DFT results

With DFT (r2SCAN), we obtain for RbCaAsO4 (space group Cmcm, #63) a calculated E_gap of 4.4 eV.

Calculations on CuPN2 (space group I-42d, #122) with hybrid DFT (HSE06) yield a calculated E_gap of 3.3 eV.

Calculations on Zr2OS3 (space group C2/m, #12) with DFT (r2SCAN) yield a calculated E_gap of 1.4 eV.

Calculations on InAl2P2Sb (space group Imm2) (on the lattice of InAl2P2As) with DFT (r2SCAN) yield a calculated E_gap of 0.4 eV.

With HSE06+D3, we obtain for InSiTe3 (space group P-31m, #162) (+2.4% biaxial strain in the (0001) plane, other dimensions held) a calculated E_gap of 1.0 eV.

Calculations on NaBa6GdZr2Ti6O24 (space group Cm, #8) with hybrid DFT (HSE06) yield a calculated E_gap of 3.9 eV.

Calculations on the (11-20) facet of Sr2SbBr (space group R-3m, #166) (11.9 Å film) with hybrid DFT (HSE06) yield a calculated E_gap of 1.2 eV.

Calculations on Ba5Ca2Ta3O15 (space group I4/m, #87) with hybrid DFT (HSE06) yield a calculated E_gap of 0.0 eV.

Calculations on YZnSn2 (space group P4/nmm) with hybrid DFT (HSE06) yield a calculated E_gap of 0.0 eV.

Calculations on ZrAuAl2 (space group P4/mmm, #123) with MS-PBEl yield a calculated E_gap of 0.0 eV.

With LDA (VWN), we obtain for CdPo (space group F-43m, #216) a calculated E_gap of 0.0 eV.

With hybrid DFT (HSE06), we obtain for Zn5(NO3)2(OH)8·2H2O (space group C2/m, #12) a calculated E_gap of 4.8 eV.

With hybrid DFT (HSE06), we obtain for CuAl2S4 (space group P-42m, #111) a calculated E_gap of 0.0 eV.

Calculations on La2NiSb (space group Pnma, #62) (+2% uniaxial strain along [001]) with optB86b-vdW yield a calculated E_gap of 0.0 eV.

With hybrid DFT (HSE06), we obtain for TiO (space group P-6m2) a calculated E_gap of 0.0 eV.

With DFT (r2SCAN), we obtain for HfZr3Sb2 (space group P-4m2, #115) a calculated E_gap of 0.0 eV.